Computed values

Compound & Space group & Theory & θ$_D$ from the mean sound velocity [K] \\
\hline
NaInS2 & R-3m & PBEsol & 332.4 \\